Simulation summary

Task: estimate the harmonic phonons in HSE06 (as a correction to r²SCAN's) result for NpAcLa2O8 (C2/c, No. 15) (element: Np).
Answer: HSE06 ratio of the top to the bottom of the first phonon gap (1 if gapless) 1.07, ZPE (HSE06) 53.4 meV/atom, vibrational contribution to the entropy at T = 298 K at the HSE06 level 300 J/(mol K), lattice heat capacity at 298 K from HSE06 harmonic phonons 248 J/(mol K), average vibrational frequency of Np (HSE06) 191 cm^-1 and HSE06-calculated mean force constant of the neptunium sublattice 916 N/m